Q: What does r2SCAN+rVV10 give for Ba3SmInS6 (R-3c)?
A: The Vzz(Ba) is 4.63 ×10²¹ V/m², the barium electric field gradient (EFG) asymmetry parameter is 0.09, the magnitude of CQ(Ba) is 26.4 MHz, the frequency of the uppermost Ba NQR line is 13.2 MHz, the Vzz(In) is -1.62 ×10²¹ V/m² and the indium electric field gradient (EFG) asymmetry parameter is 0.00.

Q: What does r2SCAN give for Sr2AgAu6Ge (C2/m)?
A: The Vzz(Sr) is 0.80 ×10²¹ V/m², the strontium electric field gradient (EFG) asymmetry parameter is 0.21, the magnitude of CQ(Sr) is 5.89 MHz, the frequency of the uppermost Sr NQR line is 0.978 MHz, the Vzz(Ag) is -12.1 ×10²¹ V/m² and the silver electric field gradient (EFG) asymmetry parameter is 0.14.

Q: What does r2SCAN give for TiTaNbMo (Imm2)?
A: The Vzz(Ti) is -0.87 ×10²¹ V/m², the titanium electric field gradient (EFG) asymmetry parameter is 0.16, the magnitude of CQ(Ti) is 5.19 MHz, the frequency of the uppermost Ti NQR line is 1.11 MHz, the Vzz(Ta) is -10.5 ×10²¹ V/m² and the tantalum electric field gradient (EFG) asymmetry parameter is 0.40.

Q: What does r2SCAN give for Cu2Au5Si (Cmcm)?
A: The Vzz(Cu) is 1.31 ×10²¹ V/m², the copper electric field gradient (EFG) asymmetry parameter is 0.72, the magnitude of CQ(Cu) is 6.98 MHz, the frequency of the uppermost Cu NQR line is 3.78 MHz, the Vzz(Si) is -1.43 ×10²¹ V/m² and the silicon electric field gradient (EFG) asymmetry parameter is 0.70.

Task: estimate the r2SCAN+rVV10 result for CaMnBi2 (P4/nmm).
Answer: Vzz(Ca) -0.15 ×10²¹ V/m², calcium electric field gradient (EFG) asymmetry parameter 0.00, magnitude of CQ(Ca) 0.152 MHz, frequency of the uppermost Ca NQR line 0.032 MHz, Vzz(Mn) 1.26 ×10²¹ V/m² and manganese electric field gradient (EFG) asymmetry parameter 0.00

Q: What does r2SCAN give for Fe2Pd5Pt4 (P2/m)?
A: The Vzz(Fe) is -1.89 ×10²¹ V/m².

Q: What does r2SCAN+rVV10 give for FrAm2Cl8 (C2/m)?
A: The Vzz(Fr) is 3.12 ×10²¹ V/m² and the francium electric field gradient (EFG) asymmetry parameter is 0.72.

Q: What does r2SCAN+U+rVV10 give for Rb3CaMn2Cl9 (P-3m1)?
A: The Vzz(Ca) is -0.22 ×10²¹ V/m², the calcium electric field gradient (EFG) asymmetry parameter is 0.00, the magnitude of CQ(Ca) is 0.215 MHz, the frequency of the uppermost Ca NQR line is 0.046 MHz, the Vzz(Mn) is 0.098 ×10²¹ V/m² and the manganese electric field gradient (EFG) asymmetry parameter is 0.00.

Q: What does r2SCAN+rVV10 give for RbNaNbCl6 (P-31c)?
A: The Vzz(Cl) is 8.74 ×10²¹ V/m², the chlorine electric field gradient (EFG) asymmetry parameter is 0.49, the magnitude of CQ(Cl) is 17.3 MHz and the frequency of the uppermost Cl NQR line is 8.96 MHz.

Q: What does r2SCAN give for AgGa2Sn (C2/c)?
A: The Vzz(Ag) is 5.35 ×10²¹ V/m², the silver electric field gradient (EFG) asymmetry parameter is 0.73, the Vzz(Ga) is 4.08 ×10²¹ V/m², the gallium electric field gradient (EFG) asymmetry parameter is 0.72, the magnitude of CQ(Ga) is 16.9 MHz and the frequency of the uppermost Ga NQR line is 9.15 MHz.

Q: What does r2SCAN give for Hf2MnB2 (P4/mbm)?
A: The Vzz(Hf) is -8.71 ×10²¹ V/m², the hafnium electric field gradient (EFG) asymmetry parameter is 0.44, the magnitude of CQ(Hf) is 709 MHz, the frequency of the uppermost Hf NQR line is 149 MHz, the Vzz(Mn) is 3.10 ×10²¹ V/m² and the manganese electric field gradient (EFG) asymmetry parameter is 0.00.

Task: estimate the r2SCAN result for Zr2PtCu (P2_1/m).
Answer: Vzz(Cu) 5.07 ×10²¹ V/m², copper electric field gradient (EFG) asymmetry parameter 0.28, magnitude of CQ(Cu) 27.0 MHz and frequency of the uppermost Cu NQR line 13.6 MHz

Q: What does r2SCAN give for MgFeCoP2 (I-4m2)?
A: The Vzz(Co) is -3.84 ×10²¹ V/m², the cobalt electric field gradient (EFG) asymmetry parameter is 0.00, the magnitude of CQ(Co) is 39.0 MHz, the frequency of the uppermost Co NQR line is 8.35 MHz, the Vzz(P) is 2.39 ×10²¹ V/m² and the phosphorus electric field gradient (EFG) asymmetry parameter is 0.60.

Task: estimate the r2SCAN result for LaAg(CO3)2 (C2/c).
Answer: Vzz(Ag) -16.2 ×10²¹ V/m², silver electric field gradient (EFG) asymmetry parameter 0.28, Vzz(La) -7.77 ×10²¹ V/m², lanthanum electric field gradient (EFG) asymmetry parameter 0.89, magnitude of CQ(La) 38.7 MHz and frequency of the uppermost La NQR line 7.59 MHz

Task: estimate the r2SCAN result for Pd8B2Sb (C2/m).
Answer: Vzz(B) 0.29 ×10²¹ V/m², boron electric field gradient (EFG) asymmetry parameter 0.37, magnitude of CQ(B) 0.282 MHz, frequency of the uppermost B NQR line 0.144 MHz, Vzz(Sb) 7.88 ×10²¹ V/m² and antimony electric field gradient (EFG) asymmetry parameter 0.72

Task: estimate the r2SCAN result for CuAg2Zn3 (Cmmm).
Answer: Vzz(Cu) 0.49 ×10²¹ V/m², copper electric field gradient (EFG) asymmetry parameter 0.44, magnitude of CQ(Cu) 2.63 MHz and frequency of the uppermost Cu NQR line 1.36 MHz

Task: estimate the r2SCAN+rVV10 result for Rb8Sb2Po (Immm).
Answer: Vzz(Sb) -5.43 ×10²¹ V/m², antimony electric field gradient (EFG) asymmetry parameter 0.05, magnitude of CQ(Sb) 71.3 MHz, frequency of the uppermost Sb NQR line 21.4 MHz, Vzz(Po) 19.0 ×10²¹ V/m² and polonium electric field gradient (EFG) asymmetry parameter 0.08

Q: What does r2SCAN give for EuFe4P12 (Im-3)?
A: The Vzz(Eu) is 0.00 ×10²¹ V/m², the Vzz(Fe) is 4.01 ×10²¹ V/m², the iron electric field gradient (EFG) asymmetry parameter is 0.00, the Vzz(P) is -5.56 ×10²¹ V/m² and the phosphorus electric field gradient (EFG) asymmetry parameter is 0.68.

Q: What does r2SCAN give for CuCoZrS4 (Imma)?
A: The Vzz(Cu) is -2.98 ×10²¹ V/m², the copper electric field gradient (EFG) asymmetry parameter is 0.98, the magnitude of CQ(Cu) is 15.8 MHz, the frequency of the uppermost Cu NQR line is 9.10 MHz, the Vzz(Co) is -1.31 ×10²¹ V/m² and the cobalt electric field gradient (EFG) asymmetry parameter is 0.13.

Task: estimate the r2SCAN result for Pd6AgAu3 (P2_1/m).
Answer: Vzz(Ag) -1.88 ×10²¹ V/m² and silver electric field gradient (EFG) asymmetry parameter 0.97

Task: estimate the r2SCAN result for LaCo2SbAs (P4/nmm).
Answer: Vzz(La) -2.49 ×10²¹ V/m², lanthanum electric field gradient (EFG) asymmetry parameter 0.78, magnitude of CQ(La) 12.4 MHz, frequency of the uppermost La NQR line 2.48 MHz, Vzz(Sb) 2.25 ×10²¹ V/m² and antimony electric field gradient (EFG) asymmetry parameter 0.38

Q: What does r2SCAN give for AgGeSbO5 (C2/c)?
A: The Vzz(Ag) is 10.6 ×10²¹ V/m², the silver electric field gradient (EFG) asymmetry parameter is 0.21, the Vzz(Ge) is -2.13 ×10²¹ V/m², the germanium electric field gradient (EFG) asymmetry parameter is 0.39, the magnitude of CQ(Ge) is 10.1 MHz and the frequency of the uppermost Ge NQR line is 1.66 MHz.

Task: estimate the r2SCAN result for Ti2RuCu (P4/mmm).
Answer: Vzz(Ti) 0.07 ×10²¹ V/m², titanium electric field gradient (EFG) asymmetry parameter 0.00, magnitude of CQ(Ti) 0.421 MHz, frequency of the uppermost Ti NQR line 0.090 MHz, Vzz(Ru) 2.07 ×10²¹ V/m² and ruthenium electric field gradient (EFG) asymmetry parameter 0.00

Task: estimate the r2SCAN result for Zr3MnPd12 (P4/mmm).
Answer: Vzz(Mn) 0.49 ×10²¹ V/m², manganese electric field gradient (EFG) asymmetry parameter 0.00, magnitude of CQ(Mn) 3.94 MHz and frequency of the uppermost Mn NQR line 1.18 MHz

Task: estimate the r2SCAN result for ZrTi2Ir3 (P4/mmm).
Answer: Vzz(Zr) -6.02 ×10²¹ V/m², zirconium electric field gradient (EFG) asymmetry parameter 0.00, magnitude of CQ(Zr) 25.6 MHz, frequency of the uppermost Zr NQR line 7.69 MHz, Vzz(Ti) 1.08 ×10²¹ V/m² and titanium electric field gradient (EFG) asymmetry parameter 0.00

Q: What does r2SCAN+rVV10 give for RbPbVS4 (P2_1/m)?
A: The Vzz(Rb) is 1.32 ×10²¹ V/m², the rubidium electric field gradient (EFG) asymmetry parameter is 0.01, the magnitude of CQ(Rb) is 4.26 MHz, the frequency of the uppermost Rb NQR line is 2.13 MHz, the Vzz(Pb) is 20.6 ×10²¹ V/m² and the lead electric field gradient (EFG) asymmetry parameter is 0.33.

Task: estimate the r2SCAN result for Sr3Cu2Cd2P4 (P-3m1).
Answer: Vzz(Cu) 10.6 ×10²¹ V/m², copper electric field gradient (EFG) asymmetry parameter 0.00, magnitude of CQ(Cu) 56.2 MHz, frequency of the uppermost Cu NQR line 28.1 MHz, Vzz(Cd) 6.43 ×10²¹ V/m² and cadmium electric field gradient (EFG) asymmetry parameter 0.00

Task: estimate the r2SCAN+rVV10 result for C12H16Br2 (P2_1/c).
Answer: Vzz(Br) 69.5 ×10²¹ V/m², bromine electric field gradient (EFG) asymmetry parameter 0.01, magnitude of CQ(Br) 519 MHz and frequency of the uppermost Br NQR line 260 MHz

Q: What does r2SCAN give for Ba2ScTcO6 (C2/m)?
A: The Vzz(Sc) is 0.68 ×10²¹ V/m², the scandium electric field gradient (EFG) asymmetry parameter is 0.39, the magnitude of CQ(Sc) is 3.60 MHz and the frequency of the uppermost Sc NQR line is 0.760 MHz.

Q: What does r2SCAN give for ErPd2Si2 (I4/mmm)?
A: The Vzz(Pd) is 1.15 ×10²¹ V/m², the palladium electric field gradient (EFG) asymmetry parameter is 0.00, the magnitude of CQ(Pd) is 18.3 MHz, the frequency of the uppermost Pd NQR line is 5.50 MHz, the Vzz(Si) is 0.38 ×10²¹ V/m² and the silicon electric field gradient (EFG) asymmetry parameter is 0.00.

Task: estimate the r2SCAN+rVV10 result for C8H5ClN4 (P-1).
Answer: Vzz(Cl) 34.6 ×10²¹ V/m², chlorine electric field gradient (EFG) asymmetry parameter 0.25, magnitude of CQ(Cl) 68.4 MHz and frequency of the uppermost Cl NQR line 34.6 MHz

Task: estimate the r2SCAN+rVV10 result for TlMgScCl6 (P-31c).
Answer: Vzz(Sc) -0.032 ×10²¹ V/m², scandium electric field gradient (EFG) asymmetry parameter 0.00, magnitude of CQ(Sc) 0.172 MHz, frequency of the uppermost Sc NQR line 0.037 MHz, Vzz(Cl) -5.22 ×10²¹ V/m² and chlorine electric field gradient (EFG) asymmetry parameter 0.42